formula  space group  case  method  remark  result
C$_{5}$H$_{4}$MnN$_{2}$O$_{5}$  P2$_{1}$  -  r2SCAN+rVV10  -  hole eff. mass (6° from a) 27 m_e
CrInO$_{6}$W  P$\bar{3}$1c  -  r2SCAN+U  -  unsigned quadrupole coupling constant (QCC) of O 2.90 MHz; maximum oxygen nuclear quadrupole resonance (NQR) frequency 0.777 MHz
BiO$_{8}$PRb$_{2}$W  Ibca  -  r2SCAN  -  theoretical minimum direct band gap 4.63 eV; theoretical SOC-corrected band gap 3.90 eV
BrCl$_{5}$Cs$_{2}$Hf  I4mm  -  r2SCAN  -  bandgap (r2SCAN, SOC not included) 4.14 eV
Ti2CuAs3  P-4m2  -  r2SCAN  -  ε′(633 nm) 6.4; imaginary dielectric function ε$_{2}$(633 nm) 20
Ba$_{3}$KO$_{10}$Sn$_{2}$Ta  I4mm  -  HSE06  -  theoretical bandgap energy 3.19 eV
La$_{4}$N$_{2}$Pd  Cmcm  -  r2SCAN  -  cohesive energy per atom 5.25 eV per atom; mass density 7.14 g/cm^3
PdCdCsF6  Imma, orthorhombic  -  r2SCAN  -  mean atoms-in-molecules (AIM) basin volume for Cs 40.0 Å3; mean atoms-in-molecules (AIM) basin volume for Cd 14.8 Å3; mean atoms-in-molecules (AIM) basin volume for Pd 12.0 Å3; mean atoms-in-molecules (AIM) basin volume for F 15.6 Å3
Ag$_{2}$Ca$_{8}$Pd$_{3}$  Cmmm  -  r2SCAN  -  ε′(633 nm) -10; imaginary dielectric function ε$_{2}$(633 nm) 9.0
Rh$_{3}$Ti$_{2}$Zn  P$\bar{3}$m1  -  r2SCAN  -  plasma energy 2.59 eV; root-mean-square Fermi velocity 2.02 ×10⁵ m/s; ρ·λ 16.4 ×10⁻¹⁶ Ω m²; smallest intraband plasma frequency 2.55 eV; ω$_{p}$,max 2.60 eV; figure of merit ρλ along the optimal transport axis 15.7 ×10⁻¹⁶ Ω m²
InLa$_{2}$Pd$_{4}$Si$_{3}$  P$\bar{4}$m2  -  r2SCAN  -  modulus of rigidity (G) 40.2 GPa; tensile modulus 109 GPa; Poisson coefficient 0.35; mass density 7.74 g/cm^3; bulk modulus (K) 120 GPa; A^U 0.60
La$_{2}$MgS$_{5}$Zn  Cmc2$_{1}$  positive charge carriers (holes)  r2SCAN + SOC  -  Seebeck coefficient at 900 K and a carrier concentration of 1e+18 cm⁻³ 692 uV/K; Seebeck coefficient at 900 K and a carrier concentration of 1e+19 cm⁻³ 495 uV/K; Seebeck coefficient at 900 K and a carrier concentration of 1e+20 cm⁻³ 302 uV/K; Seebeck coefficient at 900 K and a carrier concentration of 1e+21 cm⁻³ 131 uV/K
AlAsSZn  R3m  (0001) biaxial strain, ε = -1.2%  MACE-MPA-0 (machine-learned potential)  -  E(ε) − E(0) 2.831 meV per atom; average in-plane stress (tensile positive) -1.746 GPa
Mn$_{3}$NSn antiperovskite  -  -  r2SCAN  -  3d orbital population per Mn atom (occupied states) 5.6; mean energy of the filled manganese 3d states measured from the Fermi level -2.93 eV; 5s orbital population per Sn atom (occupied states) 1.6; mean energy of the filled tin 5s states measured from the Fermi level -8.45 eV; 5p orbital population per Sn atom (occupied states) 3.3; mean energy of the filled tin 5p states measured from the Fermi level -3.65 eV
AuSrTe$_{3}$Y  Pnma  -  r2SCAN+rVV10  -  atomic volume 30.2 A^3/atom
A-type O$_{3}$Y$_{2}$  P$\bar{3}$m1  600 K  r2SCAN  -  κ$_{ph}$ 2.9 W/(m K); κ$_{L}$ (isotopically pure) 2.9 W/(m K); κ$_{ph}$ with boundary scattering for 100 nm grains 2.6 W/(m K); lattice heat diffusivity 1.0 mm²/s; C$_{V}$/V 2.89 MJ/(m³ K); heat-capacity-weighted anharmonic linewidth-to-frequency ratio in percent 7.7
CH3Cl  Cmc21  -  r2SCAN+rVV10  -  formation enthalpy -0.32 eV per atom
GeO$_{4}$U  I4$_{1}$/amd  -  r2SCAN  -  total magnetic moment per atom 0.33 μ_B/atom
Sc3Co6In2Ga  C2/m  -  PBEsol  -  formation enthalpy -0.29 eV per atom
Li$_{5}$O$_{5}$Ta  C2/m  interstitial Li, growth conditions giving the lowest defect formation energy  r2SCAN with HSE06 band edges  further charges may be stable  ΔE$_{f}$(q = +1) with the Fermi energy at the VBM -2.61 eV; ΔE$_{f}$(q = 0) with the Fermi energy at the VBM 2.01 eV
CoPd$_{2}$Sc$_{3}$  P4/mmm  -  r2SCAN  -  Sc-3d N(E$_{F}$) per eV per Sc atom 0.44; Co-3d N(E$_{F}$) per eV per Co atom 0.18; Pd-4d N(E$_{F}$) per eV per Pd atom 0.13
B$_{2}$F$_{6}$Hg  C2/c  -  r2SCAN+rVV10  -  formation enthalpy -2.61 eV per atom
Cd$_{2}$S$_{3}$TeZn$_{2}$  R3m  -  Stillinger-Weber (force field)  -  C$_{44}$ 26.21 GPa; polycrystalline Poisson's ratio ν (Hill average) 0.327; isotropic aggregate V$_{P}$ 5.068 km s⁻¹; transverse sound velocity v$_{t}$ of the polycrystalline aggregate 2.568 km s⁻¹; Debye temperature from elastic constants 296.9 K
MoS$_{8}$V$_{3}$  Cm  300 K  r2SCAN+rVV10  metallic, and in good metals electrons carry most of the heat; the lattice part leaves out scattering by electrons, so may be too high  a-axis lattice thermal conductivity 2.0 W/(m K); lattice thermal conductivity κ$_{l}$ in the b direction 56 W/(m K); lattice part of the thermal conductivity along c 46 W/(m K)